Calculated properties

According to r2SCAN meta-GGA, CaAu₂ in No. 194 has a colour CIELAB (L*) of 78, a colour CIELAB (a*) of -5, a colour CIELAB (b*) of 0.00 and a colour CIELAB (C*) of 5.
At the r2SCAN meta-GGA level, UNiRuPt in No. 47 shows a colour CIELAB (L*) of 79, a colour CIELAB (a*) of 3, a colour CIELAB (b*) of -1 and a colour CIELAB (C*) of 3.
At the r2SCAN meta-GGA level, PtSn2 in Pnnm shows a colour CIELAB (L*) of 73, a colour CIELAB (a*) of 3, a colour CIELAB (b*) of -9 and a colour CIELAB (C*) of 9.
At the r2SCAN meta-GGA level, BaCaCu₂As₂ in No. 164 shows a colour CIELAB (L*) of 72, a colour CIELAB (a*) of 1, a colour CIELAB (b*) of 0.00 and a colour CIELAB (C*) of 1.
According to r2SCAN meta-GGA, YMg₂Zn₉ in No. 166 has a colour CIELAB (L*) of 86, a colour CIELAB (a*) of -2, a colour CIELAB (b*) of -1 and a colour CIELAB (C*) of 2.
According to r2SCAN meta-GGA, LaPd₂PtSi in No. 99 has a colour CIELAB (L*) of 74, a colour CIELAB (a*) of 3, a colour CIELAB (b*) of 0.00 and a colour CIELAB (C*) of 3.
According to r2SCAN meta-GGA, YAuAl in No. 189 has a colour CIELAB (L*) of 77, a colour CIELAB (a*) of 1, a colour CIELAB (b*) of 5 and a colour CIELAB (C*) of 5.
According to r2SCAN meta-GGA, Sc₂Pt₄InAl in No. 164 has a colour CIELAB (L*) of 72, a colour CIELAB (a*) of 6, a colour CIELAB (b*) of -3 and a colour CIELAB (C*) of 7.
According to r2SCAN meta-GGA, MgZr₄Zn in No. 123 has a colour CIELAB (L*) of 80, a colour CIELAB (a*) of 3, a colour CIELAB (b*) of -1 and a colour CIELAB (C*) of 3.
According to r2SCAN meta-GGA, Sr₂Ca₆IrAu in No. 225 has a colour CIELAB (L*) of 77, a colour CIELAB (a*) of 5, a colour CIELAB (b*) of -4 and a colour CIELAB (C*) of 7.
At the r2SCAN meta-GGA level, Ni₄CuSi in No. 12 shows a colour CIELAB (L*) of 80, a colour CIELAB (a*) of 3, a colour CIELAB (b*) of 6 and a colour CIELAB (C*) of 6.
At the r2SCAN meta-GGA level, Sr4Au3In in Pmm2 shows a colour CIELAB (L*) of 77, a colour CIELAB (a*) of 0.00, a colour CIELAB (b*) of 17 and a colour CIELAB (C*) of 17.
At the r2SCAN meta-GGA level, CaLa5Ga3 in P63/mcm shows a colour CIELAB (L*) of 82, a colour CIELAB (a*) of 1, a colour CIELAB (b*) of 0.00 and a colour CIELAB (C*) of 1.
At the r2SCAN meta-GGA level, W₅Sb₄ in No. 87 shows a colour CIELAB (L*) of 72, a colour CIELAB (a*) of 2, a colour CIELAB (b*) of 1 and a colour CIELAB (C*) of 2.
At the r2SCAN meta-GGA level, CaCu₆Ga₁₂ in No. 166 shows a colour CIELAB (L*) of 91, a colour CIELAB (a*) of 0.00, a colour CIELAB (b*) of 2 and a colour CIELAB (C*) of 2.
At the r2SCAN meta-GGA level, Rh₂Cu in No. 164 shows a colour CIELAB (L*) of 89, a colour CIELAB (a*) of 0.00, a colour CIELAB (b*) of 4 and a colour CIELAB (C*) of 4.
According to r2SCAN meta-GGA, CoPd2 in I4/mmm has a colour CIELAB (L*) of 85, a colour CIELAB (a*) of 0.00, a colour CIELAB (b*) of 3 and a colour CIELAB (C*) of 3.
According to r2SCAN meta-GGA, LaPdAg2 in Cmcm has a colour CIELAB (L*) of 76, a colour CIELAB (a*) of 4, a colour CIELAB (b*) of 6 and a colour CIELAB (C*) of 7.
At the r2SCAN meta-GGA level, Co₄Ir in No. 87 shows a colour CIELAB (L*) of 83 and a colour CIELAB (a*) of -1.
According to r2SCAN meta-GGA, Lu₆Ni₂Sn in No. 71 has a colour CIELAB (L*) of 78, a colour CIELAB (a*) of 0.00, a colour CIELAB (b*) of 4 and a colour CIELAB (C*) of 4.
According to r2SCAN meta-GGA, Hf₂PdZn₁₆ in No. 160 has a colour CIELAB (L*) of 78, a colour CIELAB (a*) of 2, a colour CIELAB (b*) of 1 and a colour CIELAB (C*) of 2.
According to r²SCAN+U, NiPtO₂ in No. 166 has a colour CIELAB (L*) of 71, a colour CIELAB (a*) of 2, a colour CIELAB (b*) of 20 and a colour CIELAB (C*) of 20.
At the r2SCAN meta-GGA level, V₂PtC in No. 166 shows a colour CIELAB (L*) of 82, a colour CIELAB (a*) of 5, a colour CIELAB (b*) of 4 and a colour CIELAB (C*) of 6.
At the r2SCAN meta-GGA level, MoCoRu₂ in No. 123 shows a colour CIELAB (L*) of 87, a colour CIELAB (a*) of 0.00, a colour CIELAB (b*) of 1 and a colour CIELAB (C*) of 1.
At the r2SCAN meta-GGA level, Sc₄AsPSe₂ in No. 10 shows a colour CIELAB (L*) of 60, a colour CIELAB (a*) of -1, a colour CIELAB (b*) of -6 and a colour CIELAB (C*) of 6.
According to r2SCAN meta-GGA, CaZr2Pd3 in P4/mmm has a colour CIELAB (L*) of 74, a colour CIELAB (a*) of 4, a colour CIELAB (b*) of 15 and a colour CIELAB (C*) of 16.
At the r2SCAN meta-GGA level, SrCoGa5 in P4/mmm shows a colour CIELAB (L*) of 84, a colour CIELAB (a*) of 0.00, a colour CIELAB (b*) of 1 and a colour CIELAB (C*) of 1.
At the r2SCAN meta-GGA level, Pd₃Bi₂Se₂ in No. 199 shows a colour CIELAB (L*) of 76, a colour CIELAB (a*) of 2, a colour CIELAB (b*) of -2 and a colour CIELAB (C*) of 3.
At the r2SCAN meta-GGA level, Sc₂PdCu₂ in No. 127 shows a colour CIELAB (L*) of 73, a colour CIELAB (a*) of 13, a colour CIELAB (b*) of 4 and a colour CIELAB (C*) of 14.
At the r2SCAN meta-GGA level, SrRh₁₂B₆ in No. 166 shows a colour CIELAB (L*) of 80, a colour CIELAB (a*) of 2, a colour CIELAB (b*) of 1 and a colour CIELAB (C*) of 2.
According to r2SCAN meta-GGA, TaPd₂Cu₂ in No. 12 has a colour CIELAB (L*) of 78, a colour CIELAB (a*) of 1, a colour CIELAB (b*) of 2 and a colour CIELAB (C*) of 3.
According to r2SCAN meta-GGA, ScGa6Al in P4/mmm has a colour CIELAB (L*) of 92, a colour CIELAB (a*) of 0.00, a colour CIELAB (b*) of 1 and a colour CIELAB (C*) of 1.